formula & symmetry & system & experimental value & theory & remark & result \\
\hline
InHF2 & C2/m & - & - & GGA-PBEsol & - & average ε∞ 2.891; directionally averaged long-wavelength refractive index 1.700 \\
cubic Pb6SiO8 & #216 & - & - & GGA-PBEsol & - & average ε∞ 5.306; threshold energy for strong absorption (10 per micrometer) 2.975 eV; reflectance at 589 nm 20.46 %; refractive index n (λ = 589 nm) 2.652; imaginary part of the refractive index at 589 nm 0.000; refractive index n (λ = 193 nm) 1.545 \\
Ba2MgSeO6 & Fm-3m & - & - & GGA-PBEsol & doubtful & average ε∞ 4.532; lattice thermal conductivity (κxx + κyy + κzz)/3 at 300 K 7.637 W/m-K; isotopically pure lattice thermal conductivity κ_pure at 300 K, averaged over x, y and z 7.723 W/m-K; directionally averaged long-wavelength refractive index 2.129 \\
cubic ScRhZn4 & #216 & +1.2% uniaxial strain along [001] & - & r2SCAN meta-GGA & doubtful & average ε∞ 27.59; directionally averaged long-wavelength refractive index 5.253 \\
tetragonal YOF (yttrium oxyfluoride) & #129 & - & YOF (orthorhombic): refractive index = 1.76 (at 589 nm) & GGA-PBEsol & - & average ε∞ 4.038; directionally averaged long-wavelength refractive index 2.009; linear birefringence (e-ray index minus o-ray index) -0.054 \\
hexagonal Fr6S2IBr & #187 & - & - & r2SCAN meta-GGA & - & average ε∞ 3.139; directionally averaged long-wavelength refractive index 1.772 \\
hexagonal KHI2 & #194 & - & - & r2SCAN meta-GGA & - & average ε∞ 2.651; directionally averaged long-wavelength refractive index 1.628; linear birefringence (e-ray index minus o-ray index) 0.371 \\
A-type yttria & #164 & +2.4% biaxial strain in the (0001) plane, other dimensions held & unstrained Y2O3 (Ia-3): electronic permittivity = 3.64; unstrained Y2O3 (cubic, Ia-3): refractive index = 1.93 (at 589 nm) & DFT-LDA & - & average ε∞ 4.473; directionally averaged long-wavelength refractive index 2.115; linear birefringence (e-ray index minus o-ray index) -0.031 \\
rhombohedral CsKClI & #160 & - & - & r2SCAN meta-GGA & - & average ε∞ 2.545; directionally averaged long-wavelength refractive index 1.595; linear birefringence (e-ray index minus o-ray index) 0.002 \\
Zn5S3SeTe & Imm2 & - & - & GGA-PBEsol & doubtful & average ε∞ 7.056; lattice thermal conductivity (κxx + κyy + κzz)/3 at 300 K 11.27 W/m-K; isotopically pure lattice thermal conductivity κ_pure at 300 K, averaged over x, y and z 11.76 W/m-K; directionally averaged long-wavelength refractive index 2.656 \\
monoclinic Cu2C2N2SeS & #7 & 2 + 2 superlattice & - & GGA-PBEsol & - & average ε∞ 5.066; directionally averaged long-wavelength refractive index 2.251 \\
trigonal LiIrSe2 & #164 & on the lattice of LiIrS2 & - & r²SCAN+D3(BJ)-ATM & doubtful & average ε∞ 14.71; directionally averaged long-wavelength refractive index 3.836 \\
tetragonal Na2K2SSe & #99 & - & - & AK13 & - & average ε∞ 2.708; directionally averaged long-wavelength refractive index 1.646 \\
triclinic Li2Cd2In2Te5Se & #1 & - & - & GGA-PBEsol & doubtful & average ε∞ 7.852; directionally averaged long-wavelength refractive index 2.802 \\
rhombohedral ZnAlInTiO6 & #146 & - & - & LDA+U & - & average ε∞ 4.834; directionally averaged long-wavelength refractive index 2.199; linear birefringence (e-ray index minus o-ray index) -0.127 \\